Ga4Zr3 (space group Immm) | SG4 | cell volume: 255.4 Å³ | number of formula units Z: 2
Pb3Ru4Mn (space group I4/mmm) | MACE-MPA-0 (machine-learned potential) | cell volume (16 atoms): 275.9 Å³ | volume per atom: 17.24 Å³
Fe2BP3O12 (space group P6_3/m) | BLYP | cell volume (Z = 2): 447.5 Å³
CoFe5MnGe (space group P2/m) | r²SCAN | cell volume (Z = 2): 190.3 Å³
Ni2Bi6I3 (space group Imm2) | r2SCAN+rVV10 | cell volume: 763.8 Å³ | number of atoms in the cell: 22
CaSnN2 (space group P4/nmm) | PET-MAD-S 1.6 (machine-learned potential) | cell volume (8 atoms): 125.3 Å³
ordered SnS1.5Se0.5 (space group Pm) | r2SCAN+rVV10 | cell volume: 143.5 Å³ | number of atoms in the cell: 6 | volume per atom: 23.92 Å³
Au2PtSr3 (space group Cmmm) | r²SCAN | cell volume (Z = 4): 636.0 Å³
AgZn2BO4 (space group I-42m) | GGA-PBEsol | cell volume: 165.9 Å³ | number of formula units Z: 2 | volume per atom: 10.37 Å³
ordered GeS0.4Se1.6 (space group C2/m) | r2SCAN+rVV10 | cell volume: 672.5 Å³ | number of atoms in the cell: 30
vacancy-ordered double perovskite Cs2TeBr6 (space group Fm-3m) | SevenNet-0 (machine-learned potential) | cell volume: 1443 Å³ | number of formula units Z: 4 | volume per atom: 40.08 Å³
InSbSe (space group P3m1) | r2SCAN+rVV10 | cell volume (Z = 2): 189.0 Å³